the study of a defect (r²SCAN, against HSE06's band edges) gives a cadmium monovacancy (V(Cd)) in CdMg5S6 (C2/m, monoclinic) a defect formation energy (DFE) with E_F at the center of the band gap, under defect-favoring growth conditions of 0.16 eV.